DFT-r2SCAN gives MgCo$_{2}$Be$_{8}$Si (R3m) a volume of 9 A^3/atom. DFT-HSE06 predicts that Tl3BiSb2Te6 (C2/m) has a calculated electronic band gap of 0.4 eV. DFT-r2SCAN gives YPt$_{5}$Si (P4/mmm) an EFG V$_{zz}$ (Y) of -1.46 ×10²¹ V/m², an Y quadrupolar asymmetry parameter η$_{Q}$ of 0.00, an EFG V$_{zz}$ (Si) of 0.63 ×10²¹ V/m² and a Si quadrupolar asymmetry parameter η$_{Q}$ of 0.00. r²SCAN+rVV10 predicts that C$_{6}$H$_{6}$CdN$_{4}$ (P$\bar{1}$) has a shear modulus of 5.9 GPa, a tensile modulus of 15.1 GPa, a Poisson's ratio of 0.29, a D$_{calc}$ of 2.01 g cm⁻³, a K of 11.0 GPa and a universal anisotropy of 1.7. r²SCAN+rVV10 gives C$_{6}$H$_{21}$Cl$_{3}$N$_{2}$ (P2$_{1}$) an electron effective mass m$_{n}$* (density of states) of 0.88 m_0, a CB effective density of states at 300 K of 2.1e+19 cm⁻³, a gap to the next-higher conduction band of 0.26 eV, a hole eff. mass of 13 m_0, a hole DOS effective mass of 9.9 m_0 and an effective density of states at the valence band edge at 300 K of 7.9e+20 cm⁻³. DFT-r2SCAN predicts that Cu$_{3}$Ag (P6$_{3}$/mmc) has a number of electrons in occupied 3d states per Cu atom of 9.8, an occupied Cu 3d band center relative to the Fermi level of -2.75 eV, a number of electrons in occupied 4d states per Ag atom of 9.8 and an occupied Ag 4d band center relative to the Fermi level of -5.35 eV. r²SCAN + SOC predicts that holes in the valence band of CsCa(CO$_{3}$)F (P$\bar{6}$2m) (remark: The holes are so heavy that they may hop rather than move in bands, which the calculation assumes) has a largest ratio of power factor to scattering time at 300 K of 4.5 ×10¹⁰ W/(m K² s), a largest ratio of power factor to scattering time at 600 K of 3.6 ×10¹⁰ W/(m K² s) and a largest ratio of power factor to scattering time at 900 K of 2.6 ×10¹⁰ W/(m K² s). DFT-r2SCAN predicts that YNiSi$_{3}$ (Cmmm) has a bulk modulus B of 128 GPa. Experiment gives TlI (Cmcm) a surface electron affinity of 3 eV. r²SCAN+rVV10 predicts that the (001) surface of TlI (Cmcm) (ending in TlI over TlI, from the bulk band edges) has a surface electron affinity χ of 3.2 eV. r²SCAN + SOC gives LaSc$_{3}$S$_{6}$ (P2$_{1}$/m) (remark: The undoped crystal's own electrons and holes change the coefficient by 10 μV/K or more up to 10¹⁸ per cm³ at 900 K, and the second set's often at heavier doping and lower temperature too. Those values hang on the gap, and on giving electrons and holes the same relaxation time. r2SCAN usually makes a gap too narrow. HSE06 gives these bands a gap of 1.45 eV) an undoped electrical conductivity over relaxation time at 600 K of 0.00036 ×10¹⁸ per Ω m s and an undoped electrical conductivity over relaxation time at 900 K of 0.013 ×10¹⁸ per Ω m s. G₀W₀@r²SCAN, with spin-orbit coupling where it matters, averaged at 300 K, over all directions gives vanadium pentoxide (P4/nmm) a ⟨m$_{e}$*⟩ (G₀W₀) of 1.75 m_0. DFT-r2SCAN gives Sc$_{4}$Ir$_{2}$Pt (R$\bar{3}$m) a real part ε$_{1}$ of the complex permittivity for 633 nm light of -0.19 and an ε″(633 nm) of 28.